DFT results

Mo3 Na1 Nb1 S2 Se6 (space group P6$_{3}$/mmc) / r²SCAN+rVV10 / bulk modulus: 39 GPa
Ni1 P2 Ta1 (space group Pnma) / DFT-r2SCAN / bulk modulus: 194 GPa
Al1 B2 Mg2 Rh5 (space group P4/mbm) / DFT-r2SCAN / bulk modulus: 197 GPa
Rh3 Ta1 Zr2 (space group Immm) / DFT-r2SCAN / bulk modulus: 193 GPa
Fe3 Rh4 Zn1 (space group Pmmm) / DFT-r2SCAN / bulk modulus: 210 GPa
palladium monoselenide (space group P4$_{2}$/mmc) / DFT-r2SCAN / bulk modulus: 90 GPa
In3 Mg3 Ni1 Pt2 (space group P-62m) / DFT-r2SCAN / bulk modulus: 95 GPa
Cd6 Ge1 O8 (space group Fm-3m) / DFT-r2SCAN / bulk modulus: 141 GPa
B2 Co1 Fe1 Hf1 (space group I-4m2) / DFT-r2SCAN / bulk modulus: 217 GPa
Au4 In1 Pd1 (space group C2/m) / DFT-r2SCAN / bulk modulus: 143 GPa
Cu1 Ga3 Ni4 Y2 (space group P-4m2) / DFT-r2SCAN / bulk modulus: 123 GPa
F6 Mg1 Ni1 (space group R-3) / r²SCAN+U / bulk modulus: 46 GPa
Ca2 Hf1 N4 Zr1 (space group P2/m) / DFT-PBEsol / bulk modulus: 178 GPa
Ni1 Ru1 V2 (space group P4/mmm) / DFT-r2SCAN / bulk modulus: 218 GPa
Ba2 Mg1 Zn2 (space group C2/c) / DFT-r2SCAN / bulk modulus: 22 GPa
Hf2 N1 Nb1 Ti1 (space group P4/mmm) / DFT-PBEsol / bulk modulus: 177 GPa